DFT results

formula & symmetry & method & result \\
\hline
Ga3In5Ir4 & #215 & PBEsol & volume of the unit cell 234.8 Å³; number of formula units Z 1; volume per atom 19.57 Å³ \\
Sc4C2SSe & #187 & r2SCAN & conventional cell volume 126.8 Å³; number of formula units Z 1; volume per atom 15.85 Å³ \\
MgZn5S5Te & P3m1 & PBE & volume of the unit cell 265.3 Å³; number of atoms in the cell 12 \\
CuPd2Nb & #139 & r2SCAN & volume of the unit cell (Z = 2) 116.8 Å³ \\
YAlO3 (yttrium monoaluminate) & #167 & SevenNet-l3i5+D3(BJ) (machine-learned potential) & cell volume (hexagonal axes, Z = 6) 305.9 Å³ \\
Pb7Nb10 & #162 & PBEsol & conventional cell volume (17 atoms) 350.5 Å³ \\
AlGa4N5 & #82 & r²SCAN+rVV10 & volume of the unit cell (20 atoms) 222.2 Å³ \\
anatase-type zirconium oxide & #141 & SevenNet-0 (machine-learned potential) & unit cell volume 179.0 Å³; number of formula units Z 4; volume per atom 14.92 Å³ \\